Calculated properties

Rb2TlPuSe4 (P2/m, monoclinic) / r2SCAN+rVV10 / Tl magnetic moment 0.05 Bohr magnetons / Pu magnetic moment 4.52 Bohr magnetons
cubic Lu2O3(100)/tetragonal CaMoO4(001) / r2SCAN+rVV10 with HSE06 band edges / valence-band edge of the film above that of the substrate 0.823 eV / conduction-band edge of the film above that of the substrate 1.72 eV
Ta2NbTe4 (Pm, monoclinic) / DFT-LDA / mean density of states in a window of roughly ±0.4 eV centred on E_F 0.459 states/eV per atom
BeZnS2 (P-4m2, tetragonal) / GGA-PBEsol / lowest Γ-point phonon frequency excluding acoustic modes (imaginary reported as negative) 144.2 cm-1 / average electronic part of the relative permittivity 5.750 / static refractive index n(0) averaged over directions 2.398 / birefringence (n_e − n_o) 0.026
SrRh2Ga2 (Fddd, orthorhombic), hole transport / r2SCAN + SOC (remark: The undoped crystal's own electrons and holes change the coefficient by 10 μV/K or more up to 10¹⁹ per cm³ at 300 K, up to 10²⁰ at 600 K and up to 10²¹ at 900 K, and the second set's often at heavier doping and lower temperature too. Those values, of which some even have their sign reversed, hang on the gap, and on giving electrons and holes the same relaxation time. HSE06 gives these bands a gap of 0.05 eV) / Seebeck coefficient at 900 K and a carrier concentration of 1e+18 cm⁻³ -30 uV/K / Seebeck coefficient at 900 K and a carrier concentration of 1e+19 cm⁻³ -26 uV/K / Seebeck coefficient at 900 K and a carrier concentration of 1e+20 cm⁻³ 17 uV/K / Seebeck coefficient at 900 K and a carrier concentration of 1e+21 cm⁻³ 123 uV/K
Er(SeO3)Cl (Pnma, orthorhombic), 600 K / r²SCAN / lattice thermal conductivity along the a axis 0.65 W/m-K / lattice thermal conductivity along the b axis 1.8 W/m-K / κ_L along c 1.2 W/m-K
stannite-type Cu2CdSnTe4 / r2SCAN+rVV10 / 298 K rms displacement ⟨u_c²⟩^(1/2) of copper atoms 0.145 Å / rms displacement of Cu perpendicular to c at 298 K 0.137 Å / 298 K rms displacement ⟨u_c²⟩^(1/2) of cadmium atoms 0.137 Å / rms displacement of Cd perpendicular to c at 298 K 0.138 Å / 298 K rms displacement ⟨u_c²⟩^(1/2) of tin atoms 0.107 Å / rms displacement of Sn perpendicular to c at 298 K 0.114 Å
Cr2RuRh9 (P4/mmm, tetragonal) / r²SCAN / cell volume per atom 13.6 Å3/atom